Calculated properties

formula & symmetry & case & functional & result \\
\hline
tetragonal PbBa$_{4}$F$_{10}$ & I4/mmm & - & r²SCAN & ab-plane effective electron mass 0.58 m_0; effective mass of electrons along the crystallographic c axis 20 m_0 \\
trigonal Fe$_{3}$CoMn$_{2}$ & P$\bar{3}$m1 & - & MEAM (force field) & incompressibility 173 GPa \\
α-yttrium & - & - & r²SCAN & electric field gradient V$_{zz}$ at Y 0.79 ×10²¹ V/m²; EFG asymmetry (Y) 0.00 \\
orthorhombic In$_{4}$S$_{3}$ & Pnma & temperature: 900, bands: hse06, carriers: holes, doping: 19 & perturbation theory (r2SCAN) & electronic relative permittivity ε$_{el}$ provided to AMSET 8.1 \\